Simulation summary

Compound  Symmetry  Case  Method  Remark  Result
SrGeSO6  P312  -  r2SCAN  -  lowest optical phonon at the zone centre (negative if imaginary) 132.0 cm⁻¹; mean electronic relative permittivity 3.179; long-wavelength refractive index (mean over directions) 1.783; birefringence (extraordinary less ordinary index) -0.118
InGa3P2Sb2  P-4m2  -  LDA  -  lowest optical phonon at the zone centre (negative if imaginary) 48.63 cm⁻¹
WPd2Pt  I4/mmm  -  EAM (force field)  -  lowest optical phonon at the zone centre (negative if imaginary) 98.54 cm⁻¹
In5P2AsBi2  R3m  -  MACE-MPA-0 (machine-learned potential)  -  lowest optical phonon at the zone centre (negative if imaginary) 19.85 cm⁻¹
Ag3AsS2Te2  C2  -  PBEsol  -  lowest optical phonon at the zone centre (negative if imaginary) 18.65 cm⁻¹
Ag4Si  I-42m  -  r2SCAN  -  lowest optical phonon at the zone centre (negative if imaginary) 47.97 cm⁻¹
MoPt2  Immm  -3% uniaxial strain along [010]  PET-OMAD-S (machine-learned potential)  -  lowest optical phonon at the zone centre (negative if imaginary) 115.0 cm⁻¹
TaHfInC  P-6m2  -  PBEsol  -  lowest optical phonon at the zone centre (negative if imaginary) 51.46 cm⁻¹; resistivity from phonons at 300 K (in the basal plane) 22.83 μΩ cm; resistivity from phonons at 300 K (along c) 39.61 μΩ cm; electron-phonon coupling constant λ 0.268; electrons' mean free path at 300 K 9.319 nm
InGa5As6  P-4m2  -  PBEsol  -  lowest optical phonon at the zone centre (negative if imaginary) 44.58 cm⁻¹; mean lattice thermal conductivity at 300 K 18.82 W/(m K); lattice thermal conductivity across the c axis at 300 K 20.96 W/(m K); lattice thermal conductivity along the c axis at 300 K 14.55 W/(m K); mean lattice thermal conductivity at 300 K with a single isotope of each element 19.01 W/(m K)
Pd2Ni  I4/mmm  +3% uniaxial strain along [001]  SevenNet-l3i5 (machine-learned potential)  doubtful: it relaxed to a cell whose proportions differ from the given one's by over 8%  lowest optical phonon at the zone centre (negative if imaginary) 118.6 cm⁻¹
B4P2AsSb  P-4m2  -  HISS  -  lowest optical phonon at the zone centre (negative if imaginary) 139.2 cm⁻¹
Ba2BN2Cl  R-3m  -  LDA  -  lowest optical phonon at the zone centre (negative if imaginary) 46.84 cm⁻¹